Computed values

| formula | space group | theory | result |
|---|---|---|---|
| NiTa2S5 | Cmcm | r2SCAN+rVV10 | unit cell volume (Z = 4) 630.4 Å³; volume per atom 19.70 Å³ |
| Rb2PaUSe6 | Fm-3m | r2SCAN+rVV10 | conventional cell volume 1294 Å³; number of formula units Z 4 |
| B20 CoSi | P213 | DFT (PBEsol) | volume of the unit cell (Z = 4) 84.39 Å³ |
| CaTi3O | Cmcm | DFT (PBEsol) | unit cell volume 362.2 Å³; number of formula units Z 4 |
| CuAg3Zn2Ge2Se8 | C2 | DFT (PBEsol) | unit cell volume (Z = 2) 754.0 Å³ |
| Ru | Fm-3m | AM05 | unit-cell volume 53.20 Å³; number of atoms in the cell 4; volume per atom 13.30 Å³ |
| Mo4WRu3 | P4/mmm | DFT (PBEsol) | volume of the conventional unit cell 118.5 Å³; number of atoms in the cell 8 |
| IBr | Pnma | r2SCAN+D4 | unit cell volume 291.3 Å³; number of atoms in the cell 8 |
| Sc4Pt4BiSb3 | P-43m | r2SCAN meta-GGA | unit cell volume (Z = 1) 260.9 Å³ |
| Hf2Pd2LiAg | Amm2 | MACE-MPA-0 (machine-learned potential) | volume of the conventional unit cell 210.3 Å³; number of atoms in the cell 12 |
| beta-Ga2Se3 | Cc | HSE06 hybrid DFT | unit-cell volume 509.8 Å³; number of atoms in the cell 20; volume per atom 25.49 Å³ |
| Li3ScNi2 | P3 | r2SCAN meta-GGA | unit-cell volume (72 atoms) 1135 Å³ |
| CdNiO2 | R-3m | PET-OMat-S (machine-learned potential) | cell volume V (hexagonal axes) 136.6 Å³; number of formula units Z 3 |
| SiGeO4 | P21 | DFT (PBEsol) | unit-cell volume 186.9 Å³; number of formula units Z 2 |
| Fe5Sn2Ge | I4/mmm | DFT (PBEsol) | conventional cell volume (Z = 2) 206.6 Å³ |
| GeTe | F-43m | rev-vdW-DF2 | conventional cell volume (Z = 4) 300.6 Å³ |